Within DFT (r2SCAN), HfTiNi2Cu2Ga2 (P-4m2) is found to have an energy above hull of 40 meV/atom, a cohesive energy of 4.66 eV/atom, a states at Fermi level of 0.39 per eV per atom, an unenhanced Sommerfeld coefficient of 7.28 mJ/(mol K²), a density of 9.44 g/cm³ and a formation energy with spin-orbit coupling of -0.430 eV/atom.

Within DFT (PBEsol), half-Heusler ScPtSb (F-43m) is found to have a mean linear thermal expansion coefficient at 300 K of 8.595 10⁻⁶/K, a mean Grüneisen parameter at 300 K of 1.738, a heat capacity at constant pressure at 300 K of 71.67 J/(mol K) and an entropy at 298.15 K of 103.20 J/(mol K).

Within r2SCAN+U, SnNbMoO$_6$ (#102) is found to have an isochoric heat capacity (50 K) of 18.0 J/(mol K), an isochoric heat capacity (100 K) of 62.1 J/(mol K), an isochoric heat capacity (200 K) of 131.4 J/(mol K), an isochoric heat capacity (298 K) of 168.3 J/(mol K), an isochoric heat capacity (600 K) of 207.0 J/(mol K) and an isochoric heat capacity (1000 K) of 217.8 J/(mol K).

Within DFT (r2SCAN), non-crystalline Ta$_{74}$Si$_{26}$ (remark: a learned potential made the glass) is found to have a vibrational entropy at 300 K of 4.07 k_B per atom and a zero-point energy of 33.8 meV/atom.